DFT-PBEsol run on In2Ga3Ge [Pm] (remark: doubtful: the cell and its end members may not have kept one structure) finished: energy of mixing ΔE_mix (reference states: InGa2 and InGe2, both in space group I4/mmm) = 0.134 meV atom⁻¹